DFT results

amorphous Al31.6Ta6O62.4
functional: r2SCAN meta-GGA
remark: a learned potential made the glass
static k value: 10.829

Li4BiCuO6 [C2]
functional: r2SCAN meta-GGA
average Bader charge of Li: 0.90 e
average Bader charge of Bi: 2.55 e
average Bader charge of Cu: 1.40 e
average Bader charge of O: -1.26 e

Na2SnO3 [C2/c]
functional: r2SCAN meta-GGA
remark: without LO-TO splitting
highest-frequency Γ mode without LO–TO splitting: 692 cm⁻¹

ZrNbB glass (atomic ratio Zr:Nb:B = 67:11:22)
functional: r2SCAN meta-GGA
remark: a learned potential made the glass
isochoric specific heat capacity from harmonic phonons at 100 K: 0.195 J g⁻¹ K⁻¹
isochoric specific heat capacity from harmonic phonons at 150 K: 0.244 J g⁻¹ K⁻¹
isochoric specific heat capacity from harmonic phonons at 200 K: 0.273 J g⁻¹ K⁻¹
isochoric specific heat capacity from harmonic phonons at 250 K: 0.291 J g⁻¹ K⁻¹
isochoric specific heat capacity from harmonic phonons at 300 K: 0.302 J g⁻¹ K⁻¹
isochoric specific heat capacity from harmonic phonons at 400 K: 0.316 J g⁻¹ K⁻¹

Rh5GeB2 [#71]
functional: r2SCAN meta-GGA
interband imaginary permittivity ε″ at 0.5 eV: 77
interband imaginary permittivity ε″ at 0.75 eV: 58
interband imaginary permittivity ε″ at 1 eV: 48
interband imaginary permittivity ε″ at 1.25 eV: 38
interband imaginary permittivity ε″ at 1.5 eV: 37
interband imaginary permittivity ε″ at 2 eV: 27

NiMnSnSe3 [#11]
functional: r2SCAN+rVV10
density of states at the Fermi energy including spin-orbit interaction: 0.36 per eV per atom

CaMgSe2 [#166], Li-for-Mg substitution, under the most favorable growth conditions for the defect
functional: r2SCAN with HSE06 band edges
remark: further charges may be stable
ΔHf (EF = E_VBM + Eg/2): -0.48 eV

Sr2Ag9Zn6 [#191]
functional: r2SCAN meta-GGA
450 nm reflectance: 62 %
550 nm reflectance: 72 %
633 nm reflectance: 73 %
650 nm reflectance: 72 %

BaSn(PO4)2 [P-3]
functional: r2SCAN meta-GGA
Ba-site Vzz: 8.65 ×10²¹ V/m²
asymmetry parameter of the electric field gradient at Ba: 0.00
Ba quadrupolar coupling constant CQ (absolute value): 49.4 MHz
highest nuclear quadrupole resonance frequency of barium: 24.7 MHz
Sn-site Vzz: -3.32 ×10²¹ V/m²
asymmetry parameter of the electric field gradient at Sn: 0.00

Zn3TeS2 [#9]
functional: r2SCANh
net magnetization: 0.00 μB per atom

FrPt2Se3 [R-3m]
functional: r2SCAN+rVV10
conduction-band effective mass: 0.43 m_0

CaFe2Si4O12 [C2]
functional: r2SCAN+U
specific heat capacity at constant volume cV (T = 298 K): 0.678 J g⁻¹ K⁻¹

SrV10O15 [#64]
functional: HSE06 hybrid DFT
remark: doubtful
maximum site-projected spin moment: 1.844 μB

Sc2AsSb [P4/mmm], P2/m order with 67% unlike pairs
functional: r2SCAN meta-GGA
DOS within ~0.4 eV of EF: 0.136 states/eV per atom
energy relative to the ordered R-3m structure: 48.82 meV/atom

LaRuRhAs2 [#119]
functional: r2SCAN meta-GGA
average Bader charge of La: 1.55 e
average Bader charge of Ru: -0.21 e
average Bader charge of Rh: -0.39 e
average Bader charge of As: -0.48 e

KNaCdS2 [#13], constrained to the KAgCdS2 lattice
functional: DFT (PBEsol)
remark: without LO-TO splitting
highest-frequency Γ mode without LO–TO splitting: 406 cm⁻¹

SrSnO3 [Imma], holes
functional: r2SCAN+SOC
Seebeck coefficient at 300 K and a carrier concentration of 1e+18 cm⁻³: 704 uV/K
Seebeck coefficient at 300 K and a carrier concentration of 1e+19 cm⁻³: 506 uV/K
Seebeck coefficient at 300 K and a carrier concentration of 1e+20 cm⁻³: 310 uV/K
Seebeck coefficient at 300 K and a carrier concentration of 1e+21 cm⁻³: 129 uV/K

Pt4SeS3 [#115]
functional: r2SCAN meta-GGA
clamped-ion dielectric permittivity ε(∞): 13.19
frequency of the lowest-lying optical mode: 31 cm⁻¹
highest zone-centre phonon wavenumber with the longitudinal-optical (LO) correction: 460 cm⁻¹
largest principal refractive index: 4.13
average transverse effective charge of platinum: -0.64 e

LiSn2As2 [#166]
functional: r2SCAN+rVV10
crystal density: 5.63 g cm⁻³
energy above the convex hull of competing phases: 5 meV/atom
atomisation energy per atom: 3.24 eV per atom
electronic DOS g(EF): 0.31 per eV per atom

Rb2NbBr6 [#225]
functional: BEEF-vdW
DOS within ~0.2 eV of EF: 1.303 states/eV per atom

Al2(CN2)3 [R-3c], Mg on Al's site
functional: r2SCAN with HSE06 band edges
remark: further charges may be stable
no. of unpaired electrons for defect charge 0: 1
no. of unpaired electrons for defect charge -1: 0.00

In3Ga2P5 [Imm2]
functional: DFT (PBEsol)
conduction-band effective mass: 0.07 m_0

RhSb2 [P-1]
functional: r2SCAN+D4
crystal density: 8.33 g cm⁻³
energy above the convex hull of competing phases: 192 meV/atom
electronic DOS g(EF): 0.19 per eV per atom
measured: RhSb2 (P21/c): density = 8.85 g/cm³

NaLi3ZnTeO6 [#5]
functional: r2SCAN meta-GGA
electron DOS effective mass: 0.51 m_0
effective density of states for electrons at T = 300 K: 9.2e+18 cm^-3
energy separation to the next conduction band: 3.50 eV
effective hole mass: 6.0 m_0
hole density-of-states effective mass: 12 m_0
NV (300 K): 1e+21 cm^-3

Ti5Pt4Ga [#123]
functional: r2SCAN meta-GGA
Ti–Pt nearest-neighbor distance: 2.77 Å
closest Ga–Ga contact distance: 2.82 Å

Al2CO [#115], under biaxial strain of +2% in the (001) plane
functional: r2SCAN meta-GGA
E(ε) − E(0): 6.576 meV/atom
average in-plane stress (tensile positive): 4.746 GPa

YNi2Al3 [P6/mmm]
functional: TPSS
cell volume per atom: 15.7 Å3/atom

ScPtC2 [#129], constrained to the ScCoC2 lattice
functional: DFT (PBEsol)
DOS within ~0.2 eV of EF: 0.213 states/eV per atom

parawollastonite (CaSiO3) [#14], Cl-for-O substitution, crystallographic site 4e, x/a = 0.24, y/b = 0.63, z/c = 0.01
functional: DD-RSH-CAM
(+/-) level relative to the valence band maximum: 6.81 eV
(+/-) level's depth below the conduction band minimum: 2.31 eV

marcasite-type OsSb2
functional: r2SCAN meta-GGA
pressure derivative of the band gap: 3.7 meV/GPa
theoretical derivative of the band gap with respect to ln V: -0.50 eV
theoretical aV (lowest direct gap): -1.51 eV
bulk modulus B: 137 GPa

CdSe [Pmmn]
functional: r2SCAN+rVV10 shifted to the HSE06 gap
refractive index in the long-wavelength limit: 2.43
clamped-ion dielectric permittivity ε(∞): 5.91
index of refraction at 589 nm: 2.71
zero-frequency electronic birefringence Δn(0): 0.095
birefringence Δn at 589 nm: 0.186
direct absorption edge (α = 1 μm⁻¹): 1.73 eV
measured: CdSe (P63mc): electronic permittivity = 5.8 (from reflectivity near 600 cm-1, infrared reflection), size of the birefringence = 0.0195 (single crystal, at 2600 nm); CdSe (phase not stated): refractive index = 2.55 (below the gap)

Cu6Sn5(001)/ZnSiAs2(100) interface
functional: r2SCAN+rVV10
shortest interatomic distance across the interface: 2.34 Å
interface dipole potential: -0.28 eV